Computed values

Compound	Space group	Functional	Remark	Energy of mixing from CrPt3 and CrNi3 in the Pm-3m structure [meV/atom]	Poisson's ratio (Hill average)	Longitudinal speed of sound in a polycrystal [km/s]	Transverse speed of sound in a polycrystal [km/s]	Elastic Debye temperature [K]
Cr₂Ni₃Pt₃	Fmmm, no. 69	HSE06	doubtful: the cell isn't fully relaxed	-176.7	0.320	4.354	2.240	310.6